Calculated properties

iron niobium nitride (Fe2NbN2) in P-3, double counting: fixed, bands: r2scan, kelvin: 600; r2SCAN+DMFT at 600 K with a fixed double counting, paramagnetic; band gap of the paramagnetic state from DMFT 0.0 eV; largest instantaneous local magnetic moment along one axis from DMFT 2.17 Bohr magnetons
yttrium nickel oxide (YNi4O8) in R-3m, double counting: following, bands: pbesol, kelvin: 600; PBEsol+DMFT at 600 K, paramagnetic; band gap of the paramagnetic state from DMFT 0.0 eV; long-time local moment from DMFT 1.83 Bohr magnetons; DMFT instantaneous local magnetic moment 1.877 Bohr magnetons
niobium cobalt carbide (NbCoC) in P4/nmm, double counting: fixed, bands: pbesol, kelvin: 600; PBEsol+DMFT at 600 K with a fixed double counting, paramagnetic; band gap of the paramagnetic state from DMFT 0.0 eV; DMFT quasiparticle mass enhancement m*/m_b 4.41; Sommerfeld coefficient γ per formula unit from DMFT 78.2 mJ/(mol K²); largest long-lived local moment of the paramagnet along a single axis from dynamical mean-field theory 1.10 Bohr magnetons; largest instantaneous local magnetic moment along one axis from DMFT 1.69 Bohr magnetons